{"formula": "alpha-B6O", "case": "H interstitial (H_i), under the most favorable growth conditions for the defect", "xc": "r2SCAN with HSE06 band edges", "formation energy with Fermi level at valence band top (charge +1) [eV]": 0.94, "formation energy with Fermi level at valence band top (charge 0) [eV]": 3.63}